Simulation summary

PbCdCa2 (Fm-3m, no. 225)
functional: r2SCAN
net moment: 0.00 μB per formula unit

WSBr4 (I4)
functional: optB86b-vdW
net moment per formula unit: 0.00 μB

LuTbCl6 (R-3, no. 148)
functional: r2SCAN+rVV10
remark: 4f moments left out
magnetic moment: 0.00 μB per formula unit

Rh3Cr3S8 (P-1, no. 2)
functional: r2SCAN
magnetic moment: 0.00 μB/formula unit